Calculated properties

Ag2CdSnS4 (Pmn21) by r2SCAN meta-GGA → unit cell volume 393.3 Å³, number of atoms in the cell 16
Heusler Co2MnGa (Fm-3m) by MACE-MPA-0 (machine-learned potential) → cell volume V 189.4 Å³, number of atoms in the cell 16
Al2S3 (R-3c) by r2SCAN meta-GGA → volume of the unit cell (hexagonal axes, Z = 6) 516.0 Å³
rhombohedral PbS2Sn (#166) by GGA-PBEsol → unit cell volume (hexagonal axes) 296.0 Å³, number of formula units Z 3, volume per atom 24.66 Å³